| Crystal | Space group | Functional | Result |
|---|---|---|---|
| Al₄AuCuSr₂ | #38 | r²SCAN | imaginary part of the dielectric constant due to interband transitions at 3 eV 12; imaginary part of the dielectric constant due to interband transitions at 5 eV 4.5 |
| Al₄NbSc | #216 | r²SCAN | imaginary part of the dielectric constant due to interband transitions at 3 eV 20; imaginary part of the dielectric constant due to interband transitions at 5 eV 12 |
| Mo₇V | #123 | r²SCAN | imaginary part of the dielectric constant due to interband transitions at 0.5 eV 29; imaginary part of the dielectric constant due to interband transitions at 0.75 eV 22; imaginary part of the dielectric constant due to interband transitions at 1 eV 26; imaginary part of the dielectric constant due to interband transitions at 1.25 eV 31; imaginary part of the dielectric constant due to interband transitions at 1.5 eV 34; imaginary part of the dielectric constant due to interband transitions at 2 eV 28 |
| LaCa₂Sb₂ | #164 | r²SCAN+rVV10 | imaginary part of the dielectric constant due to interband transitions at 3 eV 8.1; imaginary part of the dielectric constant due to interband transitions at 5 eV 7.4 |